Calculated properties

## B2CaLi4O6 [No. 58], electrons in the conduction band
r²SCAN + SOC results
thermopower S with 1e+18 carriers/cm³ at 900 K: -583 uV/K
thermopower S with 1e+19 carriers/cm³ at 900 K: -386 uV/K
thermopower S with 1e+20 carriers/cm³ at 900 K: -198 uV/K
thermopower S with 1e+21 carriers/cm³ at 900 K: -57 uV/K

## IrSn2 [Fm-3m]
HSE06 results
wavenumber of the lowest-lying optical phonon at the Brillouin zone centre (negative if imaginary): 148.0 cm^-1